## Mn2Co3Au3 (Pmmm)
SOGGA11 results
conventional cell volume (8 atoms): 115.4 Å³

## La2Zn3P4 (Pmc21)
r2SCAN+rVV10 results
unit cell volume: 366.7 Å³
number of formula units Z: 2

## ordered Ga0.8Al0.2As (I-4)
GFN1-xTB (tight binding) results
cell volume V: 470.9 Å³
number of atoms in the cell: 20

## LaAgF4 (P-6)
r²SCAN results
conventional cell volume: 262.8 Å³
number of formula units Z: 3

## PbCuO2 (P4/mmm)
MACE-MPA-0 (machine-learned potential) results
unit cell volume (Z = 1): 56.84 Å³
volume per atom: 14.21 Å³

## NiCu2AgAl (Pm)
r²SCAN results
cell volume (10 atoms): 132.1 Å³
volume per atom: 13.21 Å³

## CsCl-type PdAl
SG4 results
unit cell volume: 28.17 Å³
number of atoms in the cell: 2
volume per atom: 14.08 Å³

## Na3TbHfO5 (C2/c)
r²SCAN results
unit cell volume (80 atoms): 1042 Å³
volume per atom: 13.02 Å³

## HgCd2S2Se (P3m1)
Stillinger-Weber (force field) results
cell volume: 155.1 Å³
number of formula units Z: 1

## Co4PdCu (P-6)
PET-OMat-S (machine-learned potential) results
unit cell volume: 70.95 Å³
number of formula units Z: 1
volume per atom: 11.83 Å³

## Ra5Pb2Te4 (R-3m)
optB86b-vdW results
volume of the conventional unit cell (hexagonal axes): 2933 Å³
number of formula units Z: 6
volume per atom: 44.44 Å³

## ordered GaAs0.25P0.75 (P-43m)
PBE results
volume of the unit cell (8 atoms): 172.2 Å³